First-principles data

Task: estimate the r²SCAN result for Ac3TaO7 [Cmcm, No. 63].
Answer: O 2p electron count per atom (filled states) 4.8 and mean energy of the filled oxygen 2p states measured from the valence band edge -1.68 eV

Task: estimate the r²SCAN result for Y3FeGa3Sn2 [P-62m, No. 189].
Answer: Y 4d electron count per atom (filled states) 2.1, mean energy of the filled yttrium 4d states measured from the Fermi level -2.30 eV, Fe 3d electron count per atom (filled states) 6.8, mean energy of the filled iron 3d states measured from the Fermi level -1.87 eV, Ga 4s electron count per atom (filled states) 1.1 and mean energy of the filled gallium 4s states measured from the Fermi level -6.50 eV

Task: estimate the r²SCAN result for Cu2Mg3Si4O14 [C2/c, No. 15].
Answer: Cu 3d electron count per atom (filled states) 9.0, mean energy of the filled copper 3d states measured from the valence band edge -2.83 eV, Si 3p electron count per atom (filled states) 0.9, mean energy of the filled silicon 3p states measured from the valence band edge -5.04 eV, O 2p electron count per atom (filled states) 5.2 and mean energy of the filled oxygen 2p states measured from the valence band edge -3.25 eV

Q: What does r²SCAN+rVV10 give for C20H24Cl2N8Ru [I4, No. 79]?
A: The H 1s electron count per atom (filled states) is 0.6, the mean energy of the filled hydrogen 1s states measured from the valence band edge is -6.55 eV, the Cl 3p electron count per atom (filled states) is 5.6 and the mean energy of the filled chlorine 3p states measured from the valence band edge is -2.62 eV.

Q: What does r²SCAN+rVV10 give for La8As3NTe4 [R-3m, No. 166]?
A: The La 5d electron count per atom (filled states) is 2.0, the mean energy of the filled lanthanum 5d states measured from the Fermi level is -2.77 eV, the La 4f electron count per atom (filled states) is 0.2, the mean energy of the filled lanthanum 4f states measured from the Fermi level is -2.22 eV, the As 4s electron count per atom (filled states) is 1.4 and the mean energy of the filled arsenic 4s states measured from the Fermi level is -10.52 eV.

Q: What does r²SCAN give for La2Rh3Ge [R-3m, No. 166]?
A: The La 5d electron count per atom (filled states) is 2.2, the mean energy of the filled lanthanum 5d states measured from the Fermi level is -2.90 eV, the La 4f electron count per atom (filled states) is 0.3, the mean energy of the filled lanthanum 4f states measured from the Fermi level is -2.09 eV, the Rh 4d electron count per atom (filled states) is 8.3 and the mean energy of the filled rhodium 4d states measured from the Fermi level is -2.59 eV.

Q: What does r²SCAN give for FrLa(SeO3)2 [C2/c]?
A: The O 2p electron count per atom (filled states) is 4.8 and the mean energy of the filled oxygen 2p states measured from the valence band edge is -2.29 eV.

Task: estimate the r²SCAN result for TiBi2 [Fddd, No. 70].
Answer: Ti 3d electron count per atom (filled states) 3.0, mean energy of the filled titanium 3d states measured from the Fermi level -1.60 eV, Bi 6s electron count per atom (filled states) 1.8, mean energy of the filled bismuth 6s states measured from the Fermi level -11.27 eV, Bi 6p electron count per atom (filled states) 3.3 and mean energy of the filled bismuth 6p states measured from the Fermi level -3.16 eV

Task: estimate the r²SCAN+U result for CaFeGe2O6 [C2/c].
Answer: Fe 3d electron count per atom (filled states) 6.2, mean energy of the filled iron 3d states measured from the valence band edge -3.39 eV, Ge 4s electron count per atom (filled states) 0.5, mean energy of the filled germanium 4s states measured from the valence band edge -9.42 eV, Ge 4p electron count per atom (filled states) 1.0 and mean energy of the filled germanium 4p states measured from the valence band edge -6.38 eV

Task: estimate the r²SCAN result for Y2Ir2Ga [C2/c, No. 15].
Answer: Y 4d electron count per atom (filled states) 2.0, mean energy of the filled yttrium 4d states measured from the Fermi level -2.81 eV, Ir 5d electron count per atom (filled states) 8.1, mean energy of the filled iridium 5d states measured from the Fermi level -2.86 eV, Ga 4s electron count per atom (filled states) 1.2 and mean energy of the filled gallium 4s states measured from the Fermi level -7.13 eV

Task: estimate the r²SCAN result for YCo3P2 [C2/m].
Answer: Y 4d electron count per atom (filled states) 2.4, mean energy of the filled yttrium 4d states measured from the Fermi level -3.44 eV, Co 3d electron count per atom (filled states) 8.0, mean energy of the filled cobalt 3d states measured from the Fermi level -2.01 eV, P 3p electron count per atom (filled states) 3.7 and mean energy of the filled phosphorus 3p states measured from the Fermi level -5.06 eV

Task: estimate the r²SCAN result for RbAsBrF3 [P-1, No. 2].
Answer: Rb 4p electron count per atom (filled states) 6.0, mean energy of the filled rubidium 4p states measured from the valence band edge -8.97 eV, As 4s electron count per atom (filled states) 1.6, mean energy of the filled arsenic 4s states measured from the valence band edge -7.76 eV, As 4p electron count per atom (filled states) 1.4 and mean energy of the filled arsenic 4p states measured from the valence band edge -4.84 eV